Within the study of adsorption in HSE06 (starting from r²SCAN's structures), the (100) surface of Zn5Te4S [Imm2] is found to have an adsorption energy of CO by HSE06 of -0.22 eV.